First-principles data

[r2SCAN with HSE06 band edges] Al2 Ga1 N3 (Cc), antisite N on the Al sublattice, Wyckoff position 4a (0.5, 0.08, 0.5) (remark: further charges may be stable): (2+/+) charge transition level above the VBM = 1.19 eV, (2+/+) charge transition level below the CBM = 3.37 eV, (+/-) charge transition level above the VBM = 2.54 eV, (+/-) charge transition level below the CBM = 2.02 eV, (-/2-) charge transition level above the VBM = 4.21 eV, (-/2-) charge transition level below the CBM = 0.35 eV
[HSE06] quartz-type germania, Al–Y complex (Al_{Ge}–Y_{Ge}) (remark: Al_Ge–Y_Ge can rearrange into a lower defect): M_tot (q = 0) = 0 μ_B, M_tot (q = -1) = 1 μ_B, M_tot (q = -2) = 0 μ_B
[r2SCAN] Ga5 Li1 Ni6 O16 (C2): largest atomic magnetic moment = 1.63 μ_B, saturation magnetisation μ_0M_s = 0.00 T, energetic preference for ferromagnetism over the lowest-lying alternative ordering = -2 meV per magnetic atom
[r2SCAN] Mn1 Ni5 (P-62m): worst-axis resistivity scaling figure of merit ρ_0 × λ = 12.8 ×10⁻¹⁶ Ω m², spin polarization P of the electric current = 75 %
[r2SCAN+rVV10] Bi2 S5 Sr2 (P-3m1): Pugh's ductility index (B/G) = 1.64, longitudinal acoustic velocity = 3.74 km/s, v_t = 2.17 km/s, average sound velocity = 2.41 km/s, Debye temperature = 240 K, minimum lattice thermal conductivity = 0.50 W/(m·K)
[r2SCAN] cubic CsPbCl3 (Pm-3m), -1% biaxial strain in the (001) plane: strain energy = 1.826 meV per atom, average in-plane normal stress (+ tensile, − compressive) = -0.686 GPa
[r2SCAN] B2 N3 Ni2 Y3 (I4/mmm): mean atoms-in-molecules (AIM) basin volume for Y = 12.8 Å³, mean atoms-in-molecules (AIM) basin volume for Ni = 11.9 Å³, mean atoms-in-molecules (AIM) basin volume for B = 6.7 Å³, mean atoms-in-molecules (AIM) basin volume for N = 14.8 Å³
[r2SCAN+rVV10] CrTi3Te8 (R-3m): principal EFG component V_zz at the Cr site = -2.39 ×10²¹ V/m², EFG asymmetry parameter η at the Cr site = 0.02, magnitude of C_Q(Cr) = 8.67 MHz, highest NQR transition frequency for Cr = 4.33 MHz, principal EFG component V_zz at the Ti site = -2.81 ×10²¹ V/m², EFG asymmetry parameter η at the Ti site = 0.05
[r2SCAN+rVV10] Cl3 Ga1 Gd3 (Pm-3m): NN Gd–Cl separation = 2.83 Å, NN Gd–Ga separation = 2.83 Å
[HSE06+SOC] H4 K2 Pt1 (P4_2/mnm), electron transport: thermopower S with 1e+18 carriers/cm³ at room temperature = -624 μV K⁻¹, thermopower S with 1e+19 carriers/cm³ at room temperature = -426 μV K⁻¹, thermopower S with 1e+20 carriers/cm³ at room temperature = -238 μV K⁻¹, thermopower S with 1e+21 carriers/cm³ at room temperature = -79 μV K⁻¹
[r2SCAN] KPt5 (P6/mmm): DOS at the Fermi level (SOC included) = 0.85 per eV per atom, E_coh with spin-orbit coupling = 4.54 eV/atom
[r2SCAN] Al1 Ga3 Nb1 Zr1 (R3m): mass density = 7.183 g/cm3, average nearest-neighbor distance ⟨d_NN⟩ = 2.719 Å, lattice parameter along the a axis = 5.168 Å, unit-cell edge length c = 12.60 Å, mean Al–neighbor distance (6 nearest neighbors) = 2.576 Å, mean Ga–neighbor distance (6 nearest neighbors) = 2.581 Å
[PBEsol] Ho6 S4 Zn1 (Cmcm): E_g (PBEsol, f bands excluded, Hubbard-I valence) = 0.0 eV
[SevenNet-0 (machine-learned potential)] D03 triiron silicide, -4.5% strain applied along the [111] axis: strain energy = 22.50 meV per atom, axial stress under uniaxial loading (tensile positive) = -15.86 GPa
[PBEsol+DMFT at 600 K with a fixed double counting, paramagnetic] C3 Hf2 Ti2 (C2/m): DMFT-calculated electronic gap of the paramagnet = 0.0 eV, m*/m_band (DMFT) = 1.09, DMFT Sommerfeld coefficient C_el/T per formula unit = 6.7 mJ/(mol K²), largest single-axis instantaneous local moment from dynamical mean-field theory = 1.52 μ_B, largest dynamically screened local magnetic moment along a single axis in the paramagnetic phase (DMFT) = 0.07 μ_B
[r2SCAN] Al3 As3 Cd1 Se1 (R3m): calculated E_gap = 1.37 eV
[r2SCAN] Mn4GaSiC2 (P-6m2): ΔH_f = -0.14 eV/atom
[r2SCAN+rVV10] ZrSe2 (R-3m): energy above the convex hull = 10 meV per atom, energy of cohesion = 5.35 eV/atom, mass density = 5.23 g/cm3 [experiment: ZrSe2 (P-3m1): cohesive energy = 5.09 eV per atom (heats of formation), density = 5.47 g/cm³]
[r2SCAN] Cr2Pu5S12 (C2/m): valence band effective density of states N_v at room temperature = 5.8e+20 per cm³, separation of the two highest valence bands in the VBM spin channel = 0.00 eV, energy separation between the spin-up and spin-down valence-band maxima = 0.86 eV
[r2SCAN] calcium dichromate (P2_1): ΔH_f = -2.15 eV/atom
[r2SCAN] Ir1 P1 Pr1 (I4_1md), 193Ir Mössbauer resonance: Ir IS vs. Ir metal = 0.56 mm/s
[r2SCAN+rVV10] a-Si20Al7.7Na6.2B4.6O61.5 (remark: a learned potential made the glass; this method failed its lab check; its conductivities tend to be low): Allen-Feldman thermal conductivity at 600 K = 0.948 W/(m·K)
[r2SCAN+rVV10] Ce3 Cs4 Se8 U1 (R-3m): mean atoms-in-molecules (AIM) basin volume for Cs = 38.6 Å³, mean atoms-in-molecules (AIM) basin volume for Ce = 21.8 Å³, mean atoms-in-molecules (AIM) basin volume for U = 23.2 Å³, mean atoms-in-molecules (AIM) basin volume for Se = 39.2 Å³
[r2SCAN+SOC] Mn1 Te3 Zn2 (P3m1): magnetocrystalline anisotropy constant = 0.079 MJ/m³, magnetocrystalline anisotropy (MCA) = 0.086 meV per magnetic atom